Simulation summary

MgNbZnIn (Pmmm) was studied in r²SCAN, where its absorptive part ε2 of the interband dielectric function averaged from 800 to 2500 nm equals 14.
Within r²SCAN, Sr2Cu4AgAs3 (P-4m2) is found to have an absorptive part ε2 of the interband dielectric function averaged from 800 to 2500 nm of 14.
Within r²SCAN, LiGdCu2P2 (P-3m1) is found to have an absorptive part ε2 of the interband dielectric function averaged from 800 to 2500 nm of 11.
Within r²SCAN, Ti2IrPtCu2In2 (P-4m2) is found to have an absorptive part ε2 of the interband dielectric function averaged from 800 to 2500 nm of 18.
Within r²SCAN, TaRhSi (P21/m) is found to have an absorptive part ε2 of the interband dielectric function averaged from 800 to 2500 nm of 27.
Hf4CuSnC2 (P-6m2) was studied in r²SCAN, where its absorptive part ε2 of the interband dielectric function averaged from 800 to 2500 nm equals 36.
TiNbMoPd (P4mm) was studied in r²SCAN, where its absorptive part ε2 of the interband dielectric function averaged from 800 to 2500 nm equals 45.
Within r²SCAN, CaAu2Ga2 (I4/mmm) is found to have an absorptive part ε2 of the interband dielectric function averaged from 800 to 2500 nm of 28.
Within r²SCAN, Ba2NiPdN (P4/mmm) is found to have an absorptive part ε2 of the interband dielectric function averaged from 800 to 2500 nm of 13.
Within r²SCAN, Y3ZnAl2 (P4/mmm) is found to have an absorptive part ε2 of the interband dielectric function averaged from 800 to 2500 nm of 20.
Ca3Pd9AuB2 (P-3m1) was studied in r²SCAN, where its absorptive part ε2 of the interband dielectric function averaged from 800 to 2500 nm equals 27.
Within r²SCAN, SrIn2Sn (P21/m) is found to have an absorptive part ε2 of the interband dielectric function averaged from 800 to 2500 nm of 31.
Mg2HfIn (P4/mmm) was studied in r²SCAN, where its absorptive part ε2 of the interband dielectric function averaged from 800 to 2500 nm equals 25.
TiSnAs (P4/nmm) was studied in r²SCAN, where its absorptive part ε2 of the interband dielectric function averaged from 800 to 2500 nm equals 24.
Within r²SCAN, NaSr3Mg8 (R3m) is found to have an absorptive part ε2 of the interband dielectric function averaged from 800 to 2500 nm of 38.
Within r²SCAN, Zr3Ru2RhGa3 (P-62m) is found to have an absorptive part ε2 of the interband dielectric function averaged from 800 to 2500 nm of 34.